[DFT (r2SCAN)] samarium magnesium germanide (Sm2MgGe2) [P4/mbm, No. 127]: heat capacity Cv at 50 K = 42.0 J/(mol K), heat capacity Cv at 100 K = 87.5 J/(mol K), heat capacity Cv at 200 K = 113.0 J/(mol K), heat capacity Cv at 298 K = 119.5 J/(mol K), heat capacity Cv at 600 K = 123.5 J/(mol K), heat capacity Cv at 1000 K = 124.0 J/(mol K)